Calculated properties

formula; symmetry; theory; result; expt.
Zr2GaBi3; P-4m2; PBEsol; "DOS near EF (about ±0.2 eV) 0.438 states/eV per atom; G_VRH 57.05 GPa; isotropic Young's modulus in the Voigt–Reuss–Hill (VRH) scheme 140.4 GPa; elastic stiffness c11 145.7 GPa; elastic stiffness c12 64.33 GPa; elastic stiffness c13 49.22 GPa"; -
Sc2Se3; C2/m; r2SCAN; "energy above the hull (EAH) 0.0 meV per atom; cohesive energy Ec 5.10 eV atom⁻¹; ρ 4.49 g/cc"; "Sc2Se3 (Fddd): cohesive energy 4.91 eV per atom (heats of formation); Sc2Se3 (Sc2S3 type, orthorhombic, Fddd): density 4.55 g/cm³ (298 K)"